First-principles data

r2SCAN predicts that ScNi₃B₂ (Imma) has a mean Bader charge (Sc) of 1.62 e, a mean Bader charge (Ni) of -0.28 e and a mean Bader charge (B) of -0.40 e. r²SCAN+rVV10 predicts that Cs₆H₅I (C2/m) has a mean Bader charge (Cs) of 0.77 e, a mean Bader charge (H) of -0.77 e and a mean Bader charge (I) of -0.80 e.